Simulation summary

At the DFT-r2SCAN level, VNi7Sb2As2 (I4/mmm, No. 139) shows a sizes of spin moments (with spin-orbit coupling, V) of 0.60 μB and a net spin moment (with spin-orbit coupling) of 0.81 μB per formula unit.
At the r2SCAN+U+rVV10 level, β-TiBr3 shows a magnetic moment of 0.00 μB per atom.
According to DFT-r2SCAN, Mg6Pt5Cu (P2/m, No. 10) has a field gradient Vzz (Cu) of 3.32 ×10²¹ V/m², a field gradient's asymmetry (Cu) of 0.62, a quadrupole coupling size (Cu) of 17.7 MHz and a highest NQR line (Cu) of 9.39 MHz.
According to DFT-HSE06, a F atom occupying an O lattice site in LaV3O9 (P2_1/m, No. 11) (crystallographic site 4f, (x, y, z) = (0.28, 0.11, 0.78)) has a transition level above valence band (+1/0) of 2.05 eV and a transition level below conduction band (+1/0) of 2.15 eV.
According to r2SCAN-L, ZnMoO3 (R3c, No. 161) has a density of states within about 0.2 eV of the Fermi level of 0.555 states/eV per atom.
According to DFT-r2SCAN, Y2NiAl2 (Immm) has a colour CIELAB (L*) of 76, a colour CIELAB (a*) of -2, a colour CIELAB (b*) of 6 and a colour CIELAB (C*) of 6.
At the DFT-r2SCAN level, V2CoIrSi2 (Pm, No. 6) shows a nearest neighbours (V–Co) of 2.29 Å, a nearest neighbours (Co–Si) of 2.32 Å, a nearest neighbours (Ir–Si) of 2.43 Å and a nearest neighbours (V–Ir) of 2.43 Å.
At the r2SCAN+U level, Cr2GeSeO8 (Cmmm, No. 65) shows a free path beyond which half of the heat is carried at 300 K by the Boltzmann equation in r2SCAN+U of 74.3 nm and a share of the heat-carrying phonons' scattering that is by four-phonon collisions at 300 K by the Boltzmann equation in r2SCAN+U of 4.0 %.
According to DFT-r2SCAN, TlKS (Pnma, No. 62) has an onset of strong absorption (10 per μm) of 2.764 eV, a reflectance at 589 nm of 22.46 %, a refractive index at 589 nm of 2.799, an extinction coefficient at 589 nm of 0.085, a refractive index at 193 nm of 0.880 and an extinction coefficient at 193 nm of 1.304.
According to DFT-r2SCAN, LaFeC2 (Cc, No. 9) has a resistivity times mean free path along worst axis of 512 ×10⁻¹⁶ Ω m².
According to DFT-r2SCAN, Y2Mo3O12 (Pba2, No. 32) (remark: signs depend on the cell's orientation) has a piezoelectric strain coefficient (d15) of -5.4 pC/N, a piezoelectric strain coefficient (d24) of 5.8 pC/N, a piezoelectric strain coefficient (d31) of -1.2 pC/N, a piezoelectric strain coefficient (d32) of 0.0 pC/N and a piezoelectric strain coefficient (d33) of -0.2 pC/N.
According to DFT-r2SCAN, SrPdF4 (Fddd, No. 70) has an energy above hull of 74 meV/atom, a cohesive energy of 4.33 eV/atom and a density of 4.94 g/cm³. Experimentally, SrPdF4 (KBrF4 type, I4/mcm) has a density of 5 g/cm³ (X-ray).